PdBaO3 (space group C2/m, No. 12)
functional: r²SCAN+rVV10
cell volume (20 atoms): 293.0 Å³

MnThPo3 (space group Cmcm, No. 63)
functional: r²SCAN+rVV10
unit cell volume (Z = 4): 639.2 Å³